Simulation summary

Formula; Symmetry; Theory; Result
zirconium chloride (ZrCl4); P2/c; r2SCAN-L; volume of the unit cell (Z = 2) 285.7 Å³
layered RhLiO2; -; PET-OMAD-S (machine-learned potential); "volume of the unit cell (hexagonal axes) 111.8 Å³; number of atoms in the cell 12"
InB3NP3; Pm; GFN1-xTB (tight binding); volume of the unit cell (8 atoms) 108.0 Å³
SnPbO2Te; I4mm; PBE+D3(BJ); "volume of the unit cell 199.4 Å³; number of formula units Z 2"